Simulation summary

compound  symmetry  theory  wavelength (dip in reflectance) [nm]  reflectance (dip in reflectance) [%]
orthorhombic Sc4GeSiC  Cmcm, #63  r2SCAN  400  39
BaSr3Au3  Cmcm  r2SCAN  520  59
rhombohedral Au2SnGe  R-3m, #166  r2SCAN  600  79
cubic Au4SnSb  F-43m, #216  r2SCAN  620  49
tetragonal Ca2As2Te  I4/mmm, #139  r2SCAN+rVV10  410  20
La6In2NF  Fm-3m  r2SCAN+rVV10  540  55
monoclinic Ag4SF2  P2/m, #10  r2SCAN  560  20
cubic LiScPdAl  F-43m, #216  r2SCAN  410  36
hexagonal Ba3Pd2Ga4  P-6m2, #187  r2SCAN  460  38
tetragonal NdNiSb2  P4/nmm, #129  r2SCAN  560  41
hexagonal Ba2PdCuP2  P-6m2, #187  r2SCAN  720  29
tetragonal V2MoRu  P4/mmm, #123  r2SCAN  430  58
ScRhGa  P-62m  r2SCAN  610  41
Sc3CSeF  P21/m  r2SCAN  390  27
orthorhombic VFeCu  Cmcm, #63  r2SCAN  490  50
tetragonal Ti3Mn2In  P4/mmm, #123  r2SCAN  400  56
orthorhombic HfAsS  Immm, #71  r2SCAN  400  39
hexagonal Ca5Ni9P7  P-6, #174  r2SCAN  480  39
orthorhombic SrIr2Si2  Fddd, #70  r2SCAN  560  31
hexagonal CaAuAl  P-62m, #189  r2SCAN  610  48